DFT results

Ge5SSe4 in I4/mmm / MACE-MPA-0 (machine-learned potential) / cell volume V: 445.0 Å³ / number of atoms in the cell: 20 / volume per atom: 22.25 Å³
W5TaNa2N8 in Pmmn / r²SCAN / cell volume V (Z = 2): 337.0 Å³
VZr3C4 in Cmmm / BLYP / conventional cell volume: 199.7 Å³ / number of atoms in the cell: 16
AlPt4Mg3 in I4/mmm / HSE / conventional cell volume: 241.7 Å³ / number of atoms in the cell: 16 / volume per atom: 15.11 Å³
Ga3Zn3Cu2 in R32 / r²SCAN / cell volume (hexagonal axes, Z = 3): 344.0 Å³
NbFeI6 in P-31m / r²SCAN+U / volume of the conventional unit cell (Z = 1): 315.6 Å³ / volume per atom: 39.45 Å³
VNbSrO6 in Pna21 / r²SCAN / unit cell volume: 455.0 Å³ / number of atoms in the cell: 36
Fe6Ge2B in P-62m / r²SCAN / volume of the conventional unit cell (9 atoms): 102.4 Å³ / volume per atom: 11.38 Å³
Mo2SrBaO8 in Pm / PET-OMAD-S (machine-learned potential) / volume of the conventional unit cell: 194.1 Å³ / number of formula units Z: 1
Cu2Ni5Sb in I4/mmm / r²SCAN+rVV10 / unit cell volume: 185.1 Å³ / number of atoms in the cell: 16
AuLuSSe in I41md / r²SCAN / unit cell volume: 361.1 Å³ / number of formula units Z: 4 / volume per atom: 22.57 Å³
Mg4TeSeS2 in Cm / GGA-PBEsol / unit cell volume: 412.8 Å³ / number of formula units Z: 2
SnAlGe2C3N in Pm / HISS / unit cell volume (8 atoms): 98.82 Å³ / volume per atom: 12.35 Å³
Bi4Ag4Ba3 in Immm / r²SCAN+rVV10 / volume of the unit cell: 652.7 Å³ / number of formula units Z: 2
CsAgCl2 in Cmcm / GGA-PBEsol / volume of the unit cell: 457.0 Å³ / number of atoms in the cell: 16 / volume per atom: 28.56 Å³
HgZn5S6 in P1 / Stillinger-Weber (force field) (remark: doubtful: it relaxed to a cell whose proportions differ from the given one's by over 8%) / conventional cell volume: 235.6 Å³ / number of atoms in the cell: 12 / volume per atom: 19.63 Å³